First-principles data

With r2SCAN, we obtain for Sr2Pt7ZnP3 [I-4m2] a spectral width of the hyperbolic regime of 0.00 eV and an interband ε2 averaged over 800–2500 nm of 41.
Calculations on NbPd4Au3 [I4/mmm] with r2SCAN yield a spectral width of the hyperbolic regime of 0.00 eV and an interband ε2 averaged over 800–2500 nm of 37.
With r2SCAN, we obtain for LaScZn2In2 [P3m1] a spectral width of the hyperbolic regime of 0.00 eV and an interband ε2 averaged over 800–2500 nm of 35.
Calculations on YAu4Si2 [Cmmm] with r2SCAN yield a spectral width of the hyperbolic regime of 0.00 eV and an interband ε2 averaged over 800–2500 nm of 33.
Calculations on Ba3Pt4As4 [Immm] with r2SCAN yield a spectral width of the hyperbolic regime of 0.00 eV and an interband ε2 averaged over 800–2500 nm of 23.
With r2SCAN, we obtain for ScNbGa [P4/nmm] a spectral width of the hyperbolic regime of 0.13 eV and an interband ε2 averaged over 800–2500 nm of 32.
Calculations on Y3Ag4Zn2 [C2/m] with r2SCAN yield a spectral width of the hyperbolic regime of 0.00 eV and an interband ε2 averaged over 800–2500 nm of 44.
With r2SCAN, we obtain for Ba2Cd3In [Cm] a spectral width of the hyperbolic regime of 0.00 eV and an interband ε2 averaged over 800–2500 nm of 34.